formula, symmetry, theory, result
HNdS, P4/nmm, SevenNet-0 (machine-learned potential), cell volume V 104.2 Å³; number of formula units Z 2
LiNbRhTl, F-43m, optB88-vdW, cell volume V 262.4 Å³; number of formula units Z 4
VNb3C2N2, P3m1, PBEsol, cell volume V 83.45 Å³; number of atoms in the cell 8; volume per atom 10.43 Å³
wolframite-type MgMoO4, P2/c, PBE+D3, cell volume V 131.8 Å³; number of formula units Z 2; volume per atom 10.98 Å³
BiIn, I4/m, r2SCAN, unit cell volume (Z = 8) 485.4 Å³
Au5Mg2P2, P4/mmm, PBEsol, unit cell volume (9 atoms) 157.4 Å³
As2K2Sn, Ibam, r²SCAN+rVV10, unit cell volume 662.6 Å³; number of atoms in the cell 20; volume per atom 33.13 Å³
BiRbSTe, R3m, optPBE-vdW, conventional cell volume (hexagonal axes) 413.0 Å³; number of formula units Z 3; volume per atom 34.42 Å³
Ta4Mo, P-1, PBEsol, unit cell volume (Z = 1) 85.77 Å³
K7CuSc8Cl16F16, Fmm2, r2SCAN, volume of the conventional unit cell 4220 Å³; number of atoms in the cell 192
Ag3AuTa8, P1, r2SCAN, cell volume V (Z = 1) 214.4 Å³
Pt3CuZn6, P21/m, r2SCAN, unit cell volume 276.8 Å³; number of atoms in the cell 20
PrRbS2, R-3m, PBEsol, "volume of the conventional unit cell (hexagonal axes, Z = 3) 337.8 Å³"
zinc-blende AlP, F-43m, GFN1-xTB (tight binding), volume of the unit cell 171.9 Å³; number of formula units Z 4
AlAsGaInSb2, C222, PBEsol, unit cell volume (Z = 4) 546.0 Å³
Au2BiSn, Cm, r2SCAN, unit cell volume 781.6 Å³; number of formula units Z 8; volume per atom 24.42 Å³
TiReS3Te, P3m1, PBE+D3(BJ), unit cell volume 117.9 Å³; number of formula units Z 1; volume per atom 19.65 Å³
SiTi, F-43m, PBEsol, conventional cell volume 187.2 Å³; number of formula units Z 4
ZrTiO4, I-4m2, MACE-MPA-0 (machine-learned potential), volume of the unit cell 161.0 Å³; number of atoms in the cell 12; volume per atom 13.41 Å³
Ga4Th3, Immm, r2SCAN, conventional cell volume (14 atoms) 341.5 Å³; volume per atom 24.39 Å³
PdSiTi, Pnma, HSE03, cell volume (12 atoms) 175.2 Å³
CuZnZr, P-6m2, PBEsol, volume of the unit cell (Z = 1) 46.29 Å³; volume per atom 15.43 Å³
PtRb2Se2, Immm, r2SCAN, unit cell volume (Z = 2) 295.0 Å³
N2SrTi, P21/c, r2SCAN, conventional cell volume 256.8 Å³; number of atoms in the cell 16
ZrRuFeSi, Imm2, PBEsol, volume of the unit cell (Z = 2) 109.2 Å³
Pd3Ru3Ta2, Pmmm, PBEsol, cell volume 116.3 Å³; number of atoms in the cell 8
α-Zr, -, LDA, cell volume 43.57 Å³; number of atoms in the cell 2
ordered Sn0.125Si0.875, P3m1, MACE-MPA-0 (machine-learned potential), cell volume V (8 atoms) 177.7 Å³
NiPdPt10, P2/m, PBEsol, cell volume 178.0 Å³; number of atoms in the cell 12
HfMo2O8, P-31c, r²SCAN+U, unit-cell volume 1066 Å³; number of formula units Z 6; volume per atom 16.15 Å³
AuCu4Mg3Zn, Fmm2, r2SCAN, volume of the conventional unit cell (Z = 4) 529.0 Å³
YScCSe, P-3m1, r2SCAN, volume of the unit cell (Z = 2) 146.6 Å³